crystal & space group & method & result \\
\hline
CaAl2SiGeO8 & P3, no. 143 & PBEsol & unit cell volume 172.3 Å³; number of formula units Z 1 \\
BaLa2ZnO5 & I4/mcm, no. 140 & r2SCAN & unit cell volume (36 atoms) 552.6 Å³; volume per atom 15.35 Å³ \\
Ba2Ag3GaAl4 & P-4m2 & r2SCAN & cell volume (10 atoms) 234.7 Å³ \\
AlWO3F3 & R3, no. 146 & r2SCAN & unit cell volume (hexagonal axes) 301.9 Å³; number of atoms in the cell 24 \\
BaNb5O8 & P4/m & r2SCAN & cell volume V 180.7 Å³; number of formula units Z 1; volume per atom 12.90 Å³ \\
Li6CaMg2O6 & R-3, no. 148 & r2SCAN & unit cell volume (hexagonal axes) 409.9 Å³; number of formula units Z 3 \\
Sr3Ca3As4P2 & P-62m, no. 189 & PET-OMAD-S+D3(BJ) (machine-learned potential) & unit cell volume 309.3 Å³; number of formula units Z 1 \\
ZrTiSi2 & P2_1/m, no. 11 & PBEsol & unit cell volume (8 atoms) 128.3 Å³; volume per atom 16.04 Å³ \\
LaTcRuSi2 & I-4m2, no. 119 & r2SCAN & unit cell volume (Z = 2) 182.0 Å³ \\
Li2HfBr6 & P-31m, no. 162 & r²SCAN+rVV10 & cell volume (9 atoms) 236.7 Å³; volume per atom 26.30 Å³ \\
Ca3PCl3 & Cmmm, no. 65 & r2SCAN & unit cell volume (14 atoms) 366.7 Å³ \\
rock-salt lanthanum monoselenide & - & PET-OMAD-S (machine-learned potential) & unit cell volume 218.2 Å³; number of formula units Z 4 \\